DFT results

According to MS2, MgHgS2 in P-4m2 (-2% uniaxial strain along [001]) has an average volume per atom of 24.2 Å3/atom.
According to DFT (r2SCAN), LaRhSi3 in I4mm has an E_form of -0.86 eV per atom.
According to r²SCAN+rVV10, LuBiO4 in #125 has a net magnetic moment μ of 0.00 μB/atom.
At the r²SCAN+rVV10, averaged at 300 K level, BaCuSi2As3 in #11 shows an average effective mass of holes of 0.62 m₀.
According to r²SCAN+rVV10, UNiSb2 in #129 has an E_form of -0.52 eV per atom.
According to r²SCAN+rVV10, CsCaPO4 in P31c has a net magnetic moment μ of 0.00 μB/atom.
According to DFT (LDA), LiCuGa2Te4 in #82 has an average volume per atom of 26.8 Å3/atom.
At the DFT (r2SCAN) level, RhCuH2 in #166 shows a mass per unit volume of 8.91 g cm⁻³, a cohesive energy per atom of 3.47 eV per atom and a density of states at the Fermi level of 0.281 per eV per atom.
According to DFT-PBE, TaMo2 in #139 (cell parameters taken from WMo2) has an elastic Debye temperature θD of 407.4 K.
At the DFT (r2SCAN) level, UBeB12 in #216 shows a site magnetic moment (max.) of 1.22 μB, a saturation magnetization of 0.00 T, a magnitude of the spin polarization at the Fermi level of 0.0 % and a ferromagnetic stabilization energy relative to the lowest competing magnetic order of -27 meV per magnetic atom.
According to optB86b-vdW, InOI in Pmmn has a net magnetic moment μ of 0.00 μB/atom.
At the PET-OMAD-S (machine-learned potential) level, AgAl3 in Pm-3m shows an E_form of 0.03 eV per atom.